Computed values

With r²SCAN, we obtain for InTi4S8 (F-43m) an elastic constant (C11) of 96.9 GPa, an elastic constant (C12) of 50.9 GPa and an elastic constant (C44) of 40.3 GPa.